Calculations on Ni7 Si1 (space group Fm-3m) (under uniaxial strain of -2.4% in the [111] direction) with SOGGA yield a V/N of 10.2 A^3/atom. Calculations on K2 O6 Pb1 Se2 (space group R-3m) with r2SCAN yield a V/N of 18.0 A^3/atom.